* ordered In1.5Ga0.5O3 (space group No. 148), chlorine on the oxygen site, 18f position, fractional coordinates 0.02, 0.2, 0.4, synthesis conditions most favouring the defect: r2SCAN with HSE06 band edges (remark: further charges may be stable) energy of formation for net charge +1 with the electron chemical potential at the VBM -1.29 eV, energy of formation for net charge 0 with the electron chemical potential at the VBM 1.68 eV
* K3PaSn2S6 (space group No. 12), tin antisite on the protactinium site, in the growth regime where the defect forms most readily: r2SCAN+rVV10 with HSE06 band edges energy of formation for net charge +1 with the electron chemical potential at the VBM 2.11 eV, energy of formation for net charge 0 with the electron chemical potential at the VBM 1.60 eV, energy of formation for net charge -1 with the electron chemical potential at the VBM 1.62 eV
* Sc2TeSe2 (space group No. 71), bromine on the selenium site, in the growth regime where the defect forms most readily: r2SCAN+rVV10 with HSE06 band edges energy of formation for net charge +1 with the electron chemical potential at the VBM -0.64 eV, energy of formation for net charge 0 with the electron chemical potential at the VBM 0.69 eV
* Li4UO5 (space group I4/m), interstitial Li, in the growth that favours it most: r2SCAN with HSE06 band edges energy of formation for net charge +1 with the electron chemical potential at the VBM -1.90 eV, energy of formation for net charge 0 with the electron chemical potential at the VBM 1.00 eV
* high-barium disilicate, barium monovacancy, 8f position, fractional coordinates 0.16, 0.45, 0.44, synthesis conditions most favouring the defect: r2SCAN with HSE06 band edges (remark: further charges may be stable) energy of formation for net charge -1 with the electron chemical potential at the VBM 5.71 eV, energy of formation for net charge -2 with the electron chemical potential at the VBM 8.20 eV
* RbLuO2 (space group R-3m), Cl on O's site, in the growth that favours it most: r2SCAN with HSE06 band edges (remark: further charges may be stable) energy of formation for net charge 0 with the electron chemical potential at the VBM 4.59 eV
* sillimanite (Al2SiO5), chlorine on the oxygen site, 4c site at fractional coordinates (0.0, 0.25, 0.52), growth optimized for forming this defect: r2SCAN with HSE06 band edges energy of formation for net charge +1 with the electron chemical potential at the VBM -3.05 eV, energy of formation for net charge -1 with the electron chemical potential at the VBM 7.79 eV
* BS2 (space group P21/c), B vacancy, site 4e at 0.02 0.13 0.25, in the growth that favours it most: r2SCAN+rVV10 with HSE06 band edges energy of formation for net charge +1 with the electron chemical potential at the VBM 1.32 eV, energy of formation for net charge 0 with the electron chemical potential at the VBM 1.61 eV, energy of formation for net charge -1 with the electron chemical potential at the VBM 3.03 eV
* wurtzite gallium nitride (space group No. 186), interstitial tantalum atom, in the growth regime where the defect forms most readily: r2SCAN with HSE06 band edges energy of formation for net charge +2 with the electron chemical potential at the VBM 5.64 eV, energy of formation for net charge +1 with the electron chemical potential at the VBM 8.49 eV, energy of formation for net charge 0 with the electron chemical potential at the VBM 11.66 eV
* La3Cu3Sb4 (space group No. 220), interstitial hydrogen atom, in the growth regime where the defect forms most readily: r2SCAN with HSE06 band edges energy of formation for net charge +1 with the electron chemical potential at the VBM 1.00 eV, energy of formation for net charge 0 with the electron chemical potential at the VBM 1.53 eV, energy of formation for net charge -1 with the electron chemical potential at the VBM 2.32 eV
* Hf2RuPdBi2 (space group No. 122), bismuth monovacancy, in the growth regime where the defect forms most readily: r2SCAN with HSE06 band edges energy of formation for net charge +1 with the electron chemical potential at the VBM 4.05 eV, energy of formation for net charge 0 with the electron chemical potential at the VBM 4.46 eV, energy of formation for net charge -2 with the electron chemical potential at the VBM 5.78 eV, energy of formation for net charge -3 with the electron chemical potential at the VBM 6.73 eV
* arsenic triselenide (As2Se3) (space group No. 62), bromine on the selenium site, 4c site at fractional coordinates (0.37, 0.25, 0.56), growth optimized for forming this defect: r2SCAN+rVV10 with HSE06 band edges (remark: The perfect crystal gains by a distortion that a defect or a carrier set off in another calculation, so it is probably unstable at 0 K, and these numbers are for the undistorted form) energy of formation for net charge +1 with the electron chemical potential at the VBM -0.07 eV, energy of formation for net charge -1 with the electron chemical potential at the VBM 2.11 eV